MACE-MPA-0 (machine-learned potential) gives trigonal LaZrCo2Ge2 (P-3m1) a lowest optical phonon at the zone centre (negative if imaginary) of 91.53 cm⁻¹.